First-principles data

## Mg3FeRh4 [No. 47]
r²SCAN results
shear modulus μ: 76.0 GPa
Young's modulus E: 194 GPa
transverse contraction ratio: 0.27
crystallographic density Dx: 7.82 g/cm^3
bulk modulus of elasticity: 143 GPa
universal anisotropy: 0.17

## RuBe2 [No. 227]
r²SCAN results
shear modulus μ: 140 GPa
Young's modulus E: 345 GPa

## Dy3AsS2 [Immm]
r²SCAN results
shear modulus μ: 57 GPa
Young's modulus E: 143 GPa

## Na6MgCl8 [No. 225]
r²SCAN results
shear modulus μ: 15 GPa
Young's modulus E: 37 GPa

## ordered Cd0.2Zn0.8S [No. 82]
r2SCAN+rVV10 results
shear modulus μ: 30 GPa
Young's modulus E: 80 GPa

## CuMnCrSe4 [No. 74]
r²SCAN results
shear modulus μ: 30.1 GPa
Young's modulus E: 79.7 GPa
transverse contraction ratio: 0.32
crystallographic density Dx: 5.74 g/cm^3
bulk modulus of elasticity: 75.6 GPa
universal anisotropy: 0.06

## SrZr2N3 [No. 71]
r²SCAN results
shear modulus μ: 77.2 GPa
Young's modulus E: 198 GPa
transverse contraction ratio: 0.28
crystallographic density Dx: 5.73 g/cm^3
bulk modulus of elasticity: 148 GPa
universal anisotropy: 1.4

## Hf2AuIn [P4/mmm]
r²SCAN results
shear modulus μ: 53.3 GPa
Young's modulus E: 140 GPa
transverse contraction ratio: 0.31
crystallographic density Dx: 13.8 g/cm^3
bulk modulus of elasticity: 125 GPa
universal anisotropy: 0.62

## LiBiHfS4 [No. 74]
r²SCAN results
shear modulus μ: 24.5 GPa
Young's modulus E: 62.7 GPa
transverse contraction ratio: 0.28
crystallographic density Dx: 5.22 g/cm^3
bulk modulus of elasticity: 47.3 GPa
universal anisotropy: 0.61

## YSc2As3 [P-3m1]
r²SCAN results
shear modulus μ: 58.8 GPa
Young's modulus E: 144 GPa
transverse contraction ratio: 0.23
crystallographic density Dx: 5.10 g/cm^3
bulk modulus of elasticity: 87.7 GPa
universal anisotropy: 0.36

## KTa3W2Ru4As2 [No. 123]
r2SCAN+rVV10 results
shear modulus μ: 69 GPa
Young's modulus E: 179 GPa

## Ca3C3Cl2 [No. 63]
r²SCAN results
shear modulus μ: 27.0 GPa
Young's modulus E: 70.7 GPa
transverse contraction ratio: 0.31
crystallographic density Dx: 2.55 g/cm^3
bulk modulus of elasticity: 61.5 GPa
universal anisotropy: 1.9

## Mn4Rh2As3 [Amm2]
r²SCAN results
shear modulus μ: 46.1 GPa
Young's modulus E: 122 GPa
transverse contraction ratio: 0.32
crystallographic density Dx: 7.89 g/cm^3
bulk modulus of elasticity: 110 GPa
universal anisotropy: 0.11

## Rb2NaCrF6 [No. 225]
r2SCAN+U results
shear modulus μ: 29.2 GPa
Young's modulus E: 73.1 GPa
transverse contraction ratio: 0.25
crystallographic density Dx: 4.04 g/cm^3
bulk modulus of elasticity: 48.9 GPa
universal anisotropy: 0.02

## AgPdO2 [Pmmm]
r²SCAN results
shear modulus μ: 21.2 GPa
Young's modulus E: 60.3 GPa
transverse contraction ratio: 0.43
crystallographic density Dx: 7.50 g/cm^3
bulk modulus of elasticity: 131 GPa
universal anisotropy: 7.1

## InCrBr3 [No. 14]
r2SCAN+U+rVV10 results
shear modulus μ: 10.2 GPa
Young's modulus E: 26.0 GPa
transverse contraction ratio: 0.28
crystallographic density Dx: 4.77 g/cm^3
bulk modulus of elasticity: 19.1 GPa
universal anisotropy: 0.87